DFT results

| formula | space group | functional | result |
|---|---|---|---|
| Ba6SnNb4O18 | R-3m | DFT-r2SCAN | cell volume V (hexagonal axes) 1249 Å³; number of formula units Z 3; volume per atom 14.36 Å³ |
| AuPd2In | I4/mmm | DFT-PBEsol | unit cell volume 130.3 Å³; number of formula units Z 2 |
| GeSc2Te4 | I-4m2 | PET-MAD-S 1.6 (machine-learned potential) | volume of the conventional unit cell 413.4 Å³; number of atoms in the cell 14 |
| Y3Ag4Al2 | C2/m | DFT-r2SCAN | unit cell volume 391.9 Å³; number of atoms in the cell 18 |